RbRhAs [P4/nmm, #129] / r2SCAN+rVV10 / interband ε2 (0.5 eV): 8.5 / interband ε2 (0.75 eV): 16 / interband ε2 (1 eV): 16 / interband ε2 (1.25 eV): 9.5 / interband ε2 (1.5 eV): 5.5 / interband ε2 (2 eV): 5.3
Pt3Zn2Ga [P-3m1, #164] / DFT-r2SCAN / interband ε2 (3 eV): 8.2 / interband ε2 (5 eV): 5.9
Sr2Au4Ga3Sb [P-4m2] / DFT-r2SCAN / interband ε2 (3 eV): 8.3 / interband ε2 (5 eV): 6.1
La2Mg3Ga2 [C2/m, #12] / DFT-r2SCAN / interband ε2 (0.5 eV): 57 / interband ε2 (0.75 eV): 41 / interband ε2 (1 eV): 32 / interband ε2 (1.25 eV): 28 / interband ε2 (1.5 eV): 27 / interband ε2 (2 eV): 24
Y5Rh2Ge [I4/mcm, #140] / DFT-r2SCAN / interband ε2 (0.5 eV): 60 / interband ε2 (0.75 eV): 43 / interband ε2 (1 eV): 30 / interband ε2 (1.25 eV): 26 / interband ε2 (1.5 eV): 23 / interband ε2 (2 eV): 17
Mo2Rh3Pt3 [Pm, #6] / DFT-r2SCAN / interband ε2 (3 eV): 30 / interband ε2 (5 eV): 8.3
Ni2Zn3 [P4/mmm, #123] / DFT-r2SCAN / interband ε2 (0.5 eV): 56 / interband ε2 (0.75 eV): 46 / interband ε2 (1 eV): 38 / interband ε2 (1.25 eV): 26 / interband ε2 (1.5 eV): 19 / interband ε2 (2 eV): 14
YScRuIn [P4mm, #99] / DFT-r2SCAN / interband ε2 (3 eV): 14 / interband ε2 (5 eV): 8.0